Computed values

## SnRhMg in F-43m, no. 216
DFT (r2SCAN) results
mean Bader basin volume (Mg): 6.3 Å³
mean Bader basin volume (Rh): 28.0 Å³
mean Bader basin volume (Sn): 25.8 Å³

## HfGeSi in Cmcm, no. 63
DFT (r2SCAN) results
mean Bader basin volume (Hf): 13.8 Å³
mean Bader basin volume (Ge): 19.5 Å³
mean Bader basin volume (Si): 17.8 Å³

## Al$_{3}$CuSc$_{2}$ in R-3m, no. 166
DFT (r2SCAN) results
mean Bader basin volume (Sc): 12.4 Å³
mean Bader basin volume (Cu): 22.1 Å³
mean Bader basin volume (Al): 18.5 Å³

## Mg3RhGa4 in C2/m
DFT (r2SCAN) results
mean Bader basin volume (Mg): 7.3 Å³
mean Bader basin volume (Rh): 25.0 Å³
mean Bader basin volume (Ga): 24.4 Å³

## W$_{3}$ScB$_{4}$ in Pmm2, no. 25
DFT (r2SCAN) results
mean Bader basin volume (Sc): 9.0 Å³
mean Bader basin volume (W): 13.9 Å³
mean Bader basin volume (B): 8.9 Å³

## Zn$_{5}$Cu$_{4}$Ru in Pmmm, no. 47
DFT (r2SCAN) results
mean Bader basin volume (Ru): 16.4 Å³
mean Bader basin volume (Cu): 12.6 Å³
mean Bader basin volume (Zn): 11.9 Å³

## MnNa$_{3}$K$_{3}$Br$_{8}$ in R-3m, no. 166
r2SCAN+U+rVV10 results
mean Bader basin volume (K): 21.5 Å³
mean Bader basin volume (Na): 9.7 Å³
mean Bader basin volume (Mn): 12.7 Å³
mean Bader basin volume (Br): 42.1 Å³

## Sn$_{4}$IrRh$_{3}$Ba$_{2}$ in P-4m2, no. 115
DFT (r2SCAN) results
mean Bader basin volume (Ba): 25.0 Å³
mean Bader basin volume (Rh): 23.4 Å³
mean Bader basin volume (Ir): 25.3 Å³
mean Bader basin volume (Sn): 21.9 Å³